DFT results

Hf₆BBi₂ in P6̄2m was studied in r2SCAN, where its R(450 nm) equals 47 %, its R(550 nm) equals 54 %, its R(633 nm) equals 53 % and its R(650 nm) equals 53 %. Within r2SCAN, CrMnIrAl in F-43m is found to have a R(450 nm) of 38 %, a R(550 nm) of 51 %, a R(633 nm) of 53 % and a R(650 nm) of 53 %. Nd2Ni7P4 in Pmn21 was studied in r2SCAN, where its R(450 nm) equals 41 %, its R(550 nm) equals 45 %, its R(633 nm) equals 49 % and its R(650 nm) equals 50 %. La₂In₃Si in Pmm2 was studied in r2SCAN, where its R(450 nm) equals 46 %, its R(550 nm) equals 44 %, its R(633 nm) equals 52 % and its R(650 nm) equals 54 %. ZrTi₂Ru in Immm was studied in r2SCAN, where its R(450 nm) equals 55 %, its R(550 nm) equals 58 %, its R(633 nm) equals 59 % and its R(650 nm) equals 59 %. Ba₄YNb₃O₁₂ in Im3̄m was studied in r2SCAN, where its R(450 nm) equals 11 %, its R(550 nm) equals 9 %, its R(633 nm) equals 5 % and its R(650 nm) equals 4 %. Within r2SCAN+rVV10, Ca₂Sn₂As₃ in C2/m is found to have a R(450 nm) of 40 %, a R(550 nm) of 38 %, a R(633 nm) of 37 % and a R(650 nm) of 38 %. SrAu₅ in R32 was studied in r2SCAN, where its R(450 nm) equals 45 %, its R(550 nm) equals 62 %, its R(633 nm) equals 67 % and its R(650 nm) equals 68 %. L12 ThRh₃ was studied in r2SCAN, where its R(450 nm) equals 17 %, its R(550 nm) equals 69 %, its R(633 nm) equals 72 % and its R(650 nm) equals 73 %. ScTi₃Co₄ in P4/mmm was studied in r2SCAN, where its R(450 nm) equals 55 %, its R(550 nm) equals 50 %, its R(633 nm) equals 48 % and its R(650 nm) equals 48 %. Y2MgRh4P3 in P-4m2 was studied in r2SCAN, where its R(450 nm) equals 43 %, its R(550 nm) equals 45 %, its R(633 nm) equals 45 % and its R(650 nm) equals 46 %. Within r2SCAN, ScIr₄ZnGa₂ in P4/mmm is found to have a R(450 nm) of 52 %, a R(550 nm) of 47 %, a R(633 nm) of 44 % and a R(650 nm) of 44 %. Within r2SCAN+rVV10, Sn₅Te₄Se in I4/mmm is found to have a R(450 nm) of 69 %, a R(550 nm) of 73 %, a R(633 nm) of 74 % and a R(650 nm) of 73 %. Within r2SCAN, Ba2Ni2Au in Immm is found to have a R(450 nm) of 51 %, a R(550 nm) of 51 %, a R(633 nm) of 50 % and a R(650 nm) of 50 %. Within r2SCAN, WRh2Pt in Amm2 is found to have a R(450 nm) of 66 %, a R(550 nm) of 61 %, a R(633 nm) of 62 % and a R(650 nm) of 62 %. Within r2SCAN, CaLaSi₄ in I4̄m2 is found to have a R(450 nm) of 47 %, a R(550 nm) of 51 %, a R(633 nm) of 53 % and a R(650 nm) of 53 %. Within r2SCAN, Ti2PdN in P63/mmc is found to have a R(450 nm) of 51 %, a R(550 nm) of 48 %, a R(633 nm) of 60 % and a R(650 nm) of 61 %. AsTe₂ in Pnma was studied in r2SCAN+rVV10, where its R(450 nm) equals 53 %, its R(550 nm) equals 49 %, its R(633 nm) equals 52 % and its R(650 nm) equals 52 %. BaRuInP in P4/nmm was studied in r2SCAN+rVV10, where its R(450 nm) equals 39 %, its R(550 nm) equals 45 %, its R(633 nm) equals 52 % and its R(650 nm) equals 53 %. Within r2SCAN, V4W3Ru2 in P-3m1 is found to have a R(450 nm) of 61 %, a R(550 nm) of 62 %, a R(633 nm) of 60 % and a R(650 nm) of 59 %. TaW₃Mo₄ in Immm was studied in r2SCAN, where its R(450 nm) equals 58 %, its R(550 nm) equals 57 %, its R(633 nm) equals 59 % and its R(650 nm) equals 59 %. Zr₈C₃ON₄ in R3̄m was studied in r2SCAN, where its R(450 nm) equals 18 %, its R(550 nm) equals 59 %, its R(633 nm) equals 74 % and its R(650 nm) equals 75 %. Within r2SCAN, PdAg8Au3 in P2/m is found to have a R(450 nm) of 54 %, a R(550 nm) of 74 %, a R(633 nm) of 81 % and a R(650 nm) of 82 %. Zr₃Nb₂Ir₃ in P6₃/mcm was studied in r2SCAN, where its R(450 nm) equals 54 %, its R(550 nm) equals 56 %, its R(633 nm) equals 55 % and its R(650 nm) equals 56 %. Within r2SCAN, La₂PdGa₂ in C2/m is found to have a R(450 nm) of 57 %, a R(550 nm) of 59 %, a R(633 nm) of 57 % and a R(650 nm) of 57 %. CaAg4Sn12 in Im-3 was studied in r2SCAN, where its R(450 nm) equals 68 %, its R(550 nm) equals 71 %, its R(633 nm) equals 75 % and its R(650 nm) equals 75 %. Within r2SCAN+rVV10, Ag2AuTe2 in C2/m is found to have a R(450 nm) of 41 %, a R(550 nm) of 42 %, a R(633 nm) of 47 % and a R(650 nm) of 48 %. Within r2SCAN, Ti₄CuAg in P4/mmm is found to have a R(450 nm) of 58 %, a R(550 nm) of 62 %, a R(633 nm) of 61 % and a R(650 nm) of 61 %. Ba₅Pd₆Ge₆ in Im3̄m was studied in r2SCAN, where its R(450 nm) equals 40 %, its R(550 nm) equals 44 %, its R(633 nm) equals 41 % and its R(650 nm) equals 40 %. AuAlBr₅ in C2/c was studied in r2SCAN+rVV10, where its R(450 nm) equals 11 %, its R(550 nm) equals 9 %, its R(633 nm) equals 16 % and its R(650 nm) equals 17 %. Ca₂IrPd₃Ga₄ in P4̄m2 was studied in r2SCAN, where its R(450 nm) equals 59 %, its R(550 nm) equals 68 %, its R(633 nm) equals 67 % and its R(650 nm) equals 68 %. ScZrFeNi in F4̄3m was studied in r2SCAN, where its R(450 nm) equals 44 %, its R(550 nm) equals 50 %, its R(633 nm) equals 53 % and its R(650 nm) equals 54 %.